DFT results

According to GGA-PBE, monoclinic RhSr4SbO8 (space group #12) has a volume of the conventional unit cell (Z = 2) of 424.8 Å³.
According to vdW-DF-cx, tetragonal Sn3NaK3Se8 (space group #125) has a volume of the conventional unit cell (Z = 2) of 898.8 Å³ and a volume per atom of 29.96 Å³.
According to rev-vdW-DF2, WMoSSe3 (space group Pm) has a volume of the conventional unit cell of 239.0 Å³, a number of formula units Z of 2 and a volume per atom of 19.91 Å³.
At the r²SCAN level, orthorhombic K3RbBr4F4 (space group #38) shows a volume of the conventional unit cell of 591.0 Å³, a number of formula units Z of 2 and a volume per atom of 24.63 Å³.
According to LAK, cubic SnTaTi2 (space group #225) has a volume of the conventional unit cell of 294.9 Å³ and a number of atoms in the cell of 16.
According to GGA-PBE, CSi3 (space group R3m) has a volume of the conventional unit cell (hexagonal axes, 12 atoms) of 178.7 Å³ and a volume per atom of 14.89 Å³.
At the vdW-DF-cx level, NiAs-type CuSn shows a volume of the conventional unit cell of 74.08 Å³ and a number of formula units Z of 2.
At the r²SCAN level, tetragonal SnNbHf (space group #139) shows a volume of the conventional unit cell (12 atoms) of 250.6 Å³.
According to r²SCAN+rVV10, rocksalt BiLa has a volume of the conventional unit cell (8 atoms) of 290.9 Å³ and a volume per atom of 36.36 Å³.
According to MACE-MPA-0 (machine-learned potential), chalcopyrite ZnSnAs2 (space group I-42d) has a volume of the conventional unit cell (16 atoms) of 419.3 Å³ and a volume per atom of 26.21 Å³.
At the EAM (force field) level, orthorhombic Cu2Au (space group #71) shows a volume of the conventional unit cell of 82.10 Å³ and a number of atoms in the cell of 6.
According to GFN1-xTB (tight binding), orthorhombic Al6P5As (space group #25) has a volume of the conventional unit cell (12 atoms) of 257.2 Å³.
At the r²SCAN level, hexagonal TlPdY (space group #189) shows a volume of the conventional unit cell (9 atoms) of 199.3 Å³.
At the PET-OMat-S (machine-learned potential) level, CrNbO4 (space group I41md) shows a volume of the conventional unit cell (24 atoms) of 274.3 Å³.
According to GGA-PBE, Ba2ZrSnO6 (space group P4/mmm) has a volume of the conventional unit cell of 148.3 Å³, a number of atoms in the cell of 10 and a volume per atom of 14.83 Å³.
At the CHGNet 0.3.0+D3(BJ) (machine-learned potential) level, Sc3Al2N5 (space group R-3m) shows a volume of the conventional unit cell (hexagonal axes) of 297.8 Å³ and a number of atoms in the cell of 30.
At the PET-OMat-S (machine-learned potential) level, rhombohedral PdFe3Na3O8 (space group #166) (remark: not the ground state) shows a volume of the conventional unit cell (hexagonal axes) of 530.1 Å³, a number of atoms in the cell of 45 and a volume per atom of 11.78 Å³.
According to GGA-PBEsol, rhombohedral Ti3C2 (space group #160) has a volume of the conventional unit cell (hexagonal axes, 15 atoms) of 177.3 Å³.
At the MACE-MPA-0 (machine-learned potential) level, orthorhombic TiSiCSn (space group #31) (remark: doubtful: it relaxed to a cell whose proportions differ from the given one's by over 8%) shows a volume of the conventional unit cell (8 atoms) of 122.7 Å³.
At the PET-OMat-S (machine-learned potential) level, monoclinic ZnCo2Zr2 (space group #12) shows a volume of the conventional unit cell of 158.8 Å³ and a number of formula units Z of 2.
According to WC, orthorhombic TiSi (space group #65) has a volume of the conventional unit cell of 57.14 Å³, a number of atoms in the cell of 4 and a volume per atom of 14.29 Å³.
According to r²SCAN, cubic Pd8H7 (space group #225) has a volume of the conventional unit cell (60 atoms) of 543.0 Å³.
According to PET-MAD-S 1.6 (machine-learned potential), AgGePS (space group R3m) has a volume of the conventional unit cell (hexagonal axes) of 258.4 Å³ and a number of formula units Z of 3.
At the PBE+U level, cubic SnSiO4 (space group #216) shows a volume of the conventional unit cell of 547.2 Å³, a number of formula units Z of 4 and a volume per atom of 22.80 Å³.
At the GGA-PBEsol level, orthorhombic NbTi2N4 (space group #65) shows a volume of the conventional unit cell (Z = 2) of 149.7 Å³.
At the LAK level, trigonal GaSrSiH (space group #156) shows a volume of the conventional unit cell of 77.54 Å³, a number of atoms in the cell of 4 and a volume per atom of 19.39 Å³.
At the r²SCAN level, monoclinic Zr3HfC2Si2 (space group #6) shows a volume of the conventional unit cell of 116.2 Å³ and a number of formula units Z of 1.
At the GGA-PBE level, orthorhombic AlIn2Sb3 (space group #44) shows a volume of the conventional unit cell of 414.8 Å³, a number of formula units Z of 2 and a volume per atom of 34.57 Å³.
According to LDA, hcp Mg has a volume of the conventional unit cell (2 atoms) of 43.23 Å³.
According to GGA-PBE, Cd2ZnSTe2 (space group P3m1) has a volume of the conventional unit cell (Z = 1) of 184.1 Å³.
According to HSE, orthorhombic Zn6TiLu5 (space group #71) has a volume of the conventional unit cell (24 atoms) of 497.7 Å³.
At the GGA-PBEsol level, ST12 C shows a volume of the conventional unit cell (12 atoms) of 66.59 Å³ and a volume per atom of 5.549 Å³.